Simulation summary

formula & symmetry & method & remark & result \\
\hline
ScGaN2 & Pna21 & r²SCAN & - & magnetic moment 0.00 μB/formula unit \\
MnCoAs & Pnma & PBE & - & total magnetic moment 3.10 μB per formula unit \\
RbCrI$_3$ & C2/m & r2SCAN+rVV10 & another spin order may be lower & magnetic moment per formula unit 4.0 μB \\
MoIrCo6 & P4/mmm & PBEsol & another spin order may be lower & net moment 4.55 μB/formula unit \\
CuCo$_2$As$_2$O$_8$ & P$\bar{1}$ & r2SCAN+rVV10 & other calculations of this phase find no net moment & total spin moment per formula unit 7.00 μB \\
α-NaFeO2-type SrHfN2 & R-3m & r²SCAN & - & total spin moment 0.00 μB per formula unit \\
Cu2MnSiSe4 & Pmn21 & r2SCAN+rVV10 & - & magnetic moment per formula unit 0.00 μB \\
Heusler HfCo$_2$Sn & Fm$\bar{3}$m & PBEsol & - & M$_{tot}$ per f.u. 1.96 μ_B \\
Na$_2$SiO$_3$ & Cmc2$_1$ & HSE06 & - & magnetic moment per formula unit 0.00 μB \\
Cs2Ba6Pd & P-3m1 & r2SCAN+rVV10 & - & total magnetic moment 0.92 μB/formula unit \\
HfCo$_5$ & P6/mmm & PBE & - & total magnetic moment per formula unit 6.53 μB \\
MnSc$_2$O$_4$ & Fd$\bar{3}$m & r2SCAN+U & - & magnetic moment 0.00 μB per formula unit \\
La$_3$IrO$_7$ & Cmcm & r²SCAN & other calculations of this phase find no net moment & total spin moment 2.00 μB/formula unit \\
Cu$_3$TiF$_8$ & C222 & r2SCAN+U & - & total spin moment 1.00 μB per formula unit \\
MnCuPtAu & Pmmm & OFR2 & - & total magnetic moment 0.00 μB per formula unit \\
Ti$_3$Cu$_2$Zn & P4/mmm & LAK & other calculations of this phase find no net moment & net magnetic moment 2.49 μB per formula unit \\
NbS$_3$ & P2$_1$/m & optB86b-vdW & - & total magnetic moment per formula unit 0.00 μB \\
Ca2YF7 & I4/mmm & r2SCAN+rVV10 & - & net magnetic moment 0.00 μB per formula unit \\
FeF2 & P42/mnm & AM05 & not the ground state & magnetic moment per formula unit 4.00 μB \\
α-quartz SiO$_2$ & P3$_1$21 & PBE & - & total magnetic moment 0.00 μB/formula unit \\
Mo9PtCoCu & P4mm & PW91 & - & net magnetic moment 0.48 μB/formula unit \\
Fe$_{13}$Ge$_3$ & Pm$\bar{3}$m & r²SCAN & - & magnetic moment 33.43 μB per formula unit \\
K2LiVSe4 & Fddd & PBE & - & net moment per formula unit 0.00 μB \\
Mg$_6$NbV$_2$Pb$_3$ & C2/m & optB86b-vdW & another spin order may be lower & total spin moment 4.31 μB per formula unit \\
CsTlCl4 & I41/a & r2SCAN+rVV10 & - & magnetic moment per formula unit 0.00 μB \\
LiCr3Zn2O8 & R-3m & PBE+U & another spin order may be lower & net magnetic moment 7.0 μB per formula unit \\
HfFe$_4$Zr & F$\bar{4}$3m & optB88-vdW & - & total magnetic moment 6.40 μB/formula unit \\
CrMn$_2$Pd & Pmma & r²SCAN & - & net moment 0.00 μB/formula unit \\
Co5O8 & C2 & r2SCAN+U & - & net moment per formula unit 0.00 μB \\
C$_4$H$_6$CoO$_6$ & P2$_1$/c & r2SCAN+U+rVV10 & - & total magnetic moment 0.00 μB/formula unit \\
ScHf & P$\bar{6}$m2 & r²SCAN & - & magnetic moment 0.00 μB/formula unit \\
CrPdP & P$\bar{6}$2m & r²SCAN & - & magnetic moment 3.2 μB per formula unit \\